Simulation summary

With r²SCAN, we obtain for PtZn2 [P4/mmm, No. 123] an atomic volume of 17.3 A^3/atom.
With PBEsol, we obtain for ordered Ga0.5Al0.5N [I-42d, No. 122] an atomic volume of 10.9 A^3/atom.
Calculations on TlGeClF2 [P21/m, No. 11] with r2SCAN+rVV10 yield an atomic volume of 21.7 A^3/atom.
With r²SCAN, we obtain for Cu2IO6 [C2/m, No. 12] an atomic volume of 12.1 A^3/atom.
With r2SCAN+rVV10, we obtain for sodium beryllium phosphate [P21/c, No. 14] an atomic volume of 11.1 A^3/atom.
Calculations on Cs2SnBr5Cl [I4mm, No. 107] with optB88-vdW yield an atomic volume of 35.1 A^3/atom.
With PBE, we obtain for Sr2AuP2 [P63/mmc, No. 194] an atomic volume of 25.4 A^3/atom.
With r²SCAN, we obtain for Fe3Rh5 [P4/mmm, No. 123] an atomic volume of 13.3 A^3/atom.